Simulation summary

compound, space group, method, result
Li2Ba2Cd3Sn3, "Cm, #8", PET-OMAD-S (machine-learned potential), volume of the unit cell (20 atoms) 529.2 Å³; volume per atom 26.46 Å³
Nb3VB4, "Pc, #7", PET-OMat-S (machine-learned potential), volume of the unit cell 176.4 Å³; number of formula units Z 2
Y2AlAg, Fm-3m, optPBE-vdW, volume of the unit cell 389.8 Å³; number of atoms in the cell 16
LiMg, "Imma, #74", r2SCAN+rVV10, volume of the unit cell 162.4 Å³; number of formula units Z 4
GeIrO4, "P21/c, #14", HSE06 hybrid DFT, volume of the unit cell (12 atoms) 119.3 Å³
TaPt6Sn, "P4/mmm, #123", r2SCAN meta-GGA, volume of the unit cell 128.3 Å³; number of formula units Z 1
hexagonal InGaO3, -, DFT (PBEsol), volume of the unit cell (10 atoms) 115.2 Å³
In3GaPAs3, "Pm, #6", PET-OMat-S (machine-learned potential), volume of the unit cell 436.9 Å³; number of formula units Z 2; volume per atom 27.31 Å³